DFT results

| Formula | Symmetry | Method | Result |
|---|---|---|---|
| Ag1 Au1 Ni4 Sn8 | C2/m | r2SCAN meta-GGA | unit cell volume (28 atoms) 554.2 Å³; volume per atom 19.79 Å³ |
| Ag1 Co3 Nb1 Ta1 | R3m | DFT (PBEsol) | cell volume (hexagonal axes) 242.1 Å³; number of atoms in the cell 18 |
| Hg1 I4 Ti2 | C2/m | DFT (PBEsol) | unit-cell volume (Z = 2) 455.8 Å³; volume per atom 32.56 Å³ |
| Al3 Cu1 Ni1 Pt1 | P4mm | HSE06 hybrid DFT | unit-cell volume (6 atoms) 78.80 Å³ |